First-principles data

crystal & space group & system & theory & result \\
\hline
Y$_{3}$Ni$_{2}$Ge$_{3}$ & Cmcm & - & r2SCAN meta-GGA & interband ε2 (0.5 eV) 30; interband ε2 (0.75 eV) 36; interband ε2 (1 eV) 24; interband ε2 (1.25 eV) 21; interband ε2 (1.5 eV) 19; interband ε2 (2 eV) 15 \\
Li$_{3}$CaCoN$_{3}$ & R-3 & - & r2SCAN meta-GGA & mean Bader basin volume (Li) 3.0 Å³; mean Bader basin volume (Ca) 12.5 Å³; mean Bader basin volume (Co) 11.0 Å³; mean Bader basin volume (N) 18.2 Å³ \\
CdGdPtGe$_{2}$ & F222 & - & DFT (PBEsol) & computed band gap 0.0 eV \\
La$_{3}$Ni$_{2}$Ge$_{7}$ & Cmmm & - & r2SCAN meta-GGA & plasma frequency 3.31 eV; rms Fermi velocity 4.94 ×10⁵ m/s; resistivity times mean free path 24.5 ×10⁻¹⁶ Ω m²; lowest plasma frequency 2.23 eV; highest plasma frequency 4.10 eV; resistivity times mean free path along best axis 16.3 ×10⁻¹⁶ Ω m² \\
Ga2AlN2As & P3m1 & - & HSE06 hybrid DFT & density of states within about 0.2 eV of the Fermi level 0.093 states/eV per atom \\
Pd$_{3}$Sn$_{2}$ & Ibam & - & r2SCAN meta-GGA & states at the Fermi level per eV per atom of its element (Pd 4d) 0.25; states at the Fermi level per eV per atom of its element (Sn 5s) 0.11; states at the Fermi level per eV per atom of its element (Sn 5p) 0.43 \\
chalcopyrite AgAlS$_{2}$ & - & Si$_\text{Al}$, growth conditions giving the lowest defect formation energy & r2SCAN with HSE06 band edges & formation energy with Fermi level in mid gap 0.58 eV \\
LiBaB9O15 & R3c & - & r2SCAN + SOC & valence spin splitting 0.00 meV; conduction spin splitting 0.00 meV \\